DFT results

We ran r2SCAN with HSE06 band edges on Sn on Sb's site in BaSbO(BO3) [Pnma] (remark: further charges may be stable) and found that its transition level above valence band (+1/-1) is 1.64 eV and its transition level below conduction band (+1/-1) is 3.19 eV.
We ran HSE06 hybrid DFT on Li replacing Mg in GaMg₂CuSe₄ [I4̄2m] (remark: further charges may be stable) and found that its transition level above valence band (0/-1) is 0.30 eV and its transition level below conduction band (0/-1) is 1.91 eV.
We ran HSE06 hybrid DFT on Mg on Al's site in GaAlN2 [Pmc21] (remark: further charges may be stable) and found that its transition level above valence band (0/-1) is 0.50 eV and its transition level below conduction band (0/-1) is 3.88 eV.
We ran DD-RSH-CAM on a N vacancy in C₁₇H₁₀AgF₅N₄O₂ [P1̄] and found that its transition level above valence band (+1/0) is 0.77 eV, its transition level below conduction band (+1/0) is 3.83 eV, its transition level above valence band (0/-1) is 2.95 eV and its transition level below conduction band (0/-1) is 1.65 eV.
When an O vacancy in TmRbO₂ [R3̄m] is calculated with DD-RSH-CAM (remark: further charges may be stable; 4f levels left out), the transition level above valence band (+2/+1) is 3.71 eV, the transition level below conduction band (+2/+1) is 3.10 eV, the transition level above valence band (+1/0) is 5.34 eV and the transition level below conduction band (+1/0) is 1.46 eV.
We ran r2SCAN with HSE06 band edges on F replacing Se in Pt₂TlSe₃ [P3̄m1] and found that its transition level above valence band (+1/0) is 0.29 eV, its transition level below conduction band (+1/0) is 0.70 eV, its transition level above valence band (0/-1) is 0.73 eV and its transition level below conduction band (0/-1) is 0.26 eV.
We ran HSE06 hybrid DFT on the C-Ge pair (C_Si–Ge_Si) in β-silicon nitride (remark: the host may rearrange around C_Si–Ge_Si(-4); some electrons of C_Si–Ge_Si(-4) may be the host's own; C_Si–Ge_Si(-4) may not be converged) and found that its transition level above valence band (-2/-4) is 5.12 eV and its transition level below conduction band (-2/-4) is 0.65 eV.
We ran r2SCAN+rVV10 with HSE06 band edges on N replacing Se in SrRa₂Se₃ [P3̄m1] (site 1b at 0 0 0.5) and found that its transition level above valence band (0/-1) is 1.86 eV and its transition level below conduction band (0/-1) is 1.10 eV.
When Fe replacing Er in ErNaS₂ [R3̄m] is calculated with HSE06 hybrid DFT (remark: 4f levels left out), the transition level above valence band (+1/0) is 0.06 eV, the transition level below conduction band (+1/0) is 3.19 eV, the transition level above valence band (0/-1) is 1.40 eV and the transition level below conduction band (0/-1) is 1.85 eV.
We ran r2SCAN with HSE06 band edges on I on the O site in Bi₂DyO₄I [P4/mmm] (remark: 4f levels left out) and found that its transition level above valence band (+1/0) is 2.17 eV and its transition level below conduction band (+1/0) is 0.00 eV.
When interstitial H in AgCuCdSiSe4 [I-4] is calculated with r2SCAN with HSE06 band edges, the transition level above valence band (+1/-1) is 0.96 eV and the transition level below conduction band (+1/-1) is 0.42 eV.
We ran r2SCAN with HSE06 band edges on S vacancy in SrLa2S2F4 [I4/mmm] (remark: further charges may be stable) and found that its transition level above valence band (+2/+1) is 2.11 eV and its transition level below conduction band (+2/+1) is 0.64 eV.
We ran r2SCAN with HSE06 band edges on Mn replacing Al in defect chalcopyrite Al₂HgSe₄ (site 2c at 0 0.5 0.25) (remark: further charges may be stable) and found that its transition level above valence band (+2/+1) is 0.26 eV, its transition level below conduction band (+2/+1) is 2.15 eV, its transition level above valence band (+1/0) is 0.56 eV, its transition level below conduction band (+1/0) is 1.85 eV, its transition level above valence band (0/-1) is 0.94 eV and its transition level below conduction band (0/-1) is 1.47 eV.
When Mg replacing Al in Al₂CS [I4̄2d] is calculated with r2SCAN with HSE06 band edges (remark: further charges may be stable), the transition level above valence band (0/-1) is 1.10 eV and the transition level below conduction band (0/-1) is 1.43 eV.
When N replacing O in Ga₂Pr₄O₉ [P2₁/c] (site 4e at 0.07 0.75 0.89) is calculated with r2SCAN with HSE06 band edges (remark: 4f levels left out), the transition level above valence band (+3/+2) is 1.28 eV, the transition level below conduction band (+3/+2) is 3.88 eV, the transition level above valence band (0/-1) is 2.10 eV and the transition level below conduction band (0/-1) is 3.05 eV.
When O replacing Te in GaLaTe₂ [P2₁/m] (site 2e at 0.7 0.25 0.42) is calculated with r2SCAN+rVV10 with HSE06 band edges (remark: further charges may be stable), the transition level above valence band (0/-2) is 1.17 eV, the transition level below conduction band (0/-2) is 0.35 eV, the transition level above valence band (-2/-3) is 1.45 eV, the transition level below conduction band (-2/-3) is 0.07 eV, the transition level above valence band (-3/-4) is 1.52 eV and the transition level below conduction band (-3/-4) is 0.00 eV.
When Si replacing As in CaAs [P6̄2m] (site 2e at 0 0 0.29) is calculated with r2SCAN+rVV10 with HSE06 band edges (remark: further charges may be stable), the transition level above valence band (+1/0) is 0.08 eV and the transition level below conduction band (+1/0) is 0.31 eV.
When C on P's site in Ba2GeP2 [P21/c] (site 4e at 0.24 0.6 0.66) is calculated with HSE06 hybrid DFT (remark: further charges may be stable), the transition level above valence band (+1/-1) is 0.54 eV and the transition level below conduction band (+1/-1) is 0.40 eV.
When Zr on La's site in La2Pd2O5 [P42/m] is calculated with HSE06 hybrid DFT (remark: further charges may be stable), the transition level above valence band (+1/0) is 2.32 eV and the transition level below conduction band (+1/0) is 0.55 eV.
When a Zn vacancy in cubic zinc sulfide is calculated with r2SCAN meta-GGA, the transition level above valence band (0/-2) is 0.44 eV.
We ran r2SCAN with HSE06 band edges on C on As's site in RhSbAs [P21/c] and found that its transition level above valence band (+1/-1) is 0.20 eV and its transition level below conduction band (+1/-1) is 0.39 eV.
When Al replacing Si in SmCsSiS₄ [P2₁2₁2₁] is calculated with HSE06 hybrid DFT (remark: further charges may be stable; 4f levels left out), the transition level above valence band (+1/-1) is 0.67 eV and the transition level below conduction band (+1/-1) is 3.15 eV.
When Ge on Ga's site next to N on O's site in β-Ga2O3 [C2/m] is calculated with r2SCAN meta-GGA, the transition level above valence band (+2/+1) is -0.01 eV and the transition level above valence band (+1/0) is 1.02 eV.
When S replacing F in cubic barium fluoride is calculated with r2SCAN with HSE06 band edges (remark: further charges may be stable), the transition level above valence band (+3/+2) is 2.32 eV, the transition level below conduction band (+3/+2) is 6.45 eV, the transition level above valence band (+2/+1) is 2.86 eV, the transition level below conduction band (+2/+1) is 5.90 eV, the transition level above valence band (+1/0) is 3.51 eV and the transition level below conduction band (+1/0) is 5.25 eV.